Calculated properties

| Compound | Symmetry | Case | Functional | Median speed of heat-carrying phonons along the highest-κ direction [km/s] | Median lifetime of phonons carrying heat along the best-conducting direction [ps] |
|---|---|---|---|---|---|
| CaPtGeO₆ | P3̄1c, trigonal | at 600 K | DFT-r2SCAN | 2.4 | 5.2 |
| Si(SO4)2 | C2/m | at 300 K | r2SCAN+rVV10 | 5.2 | 2.1 |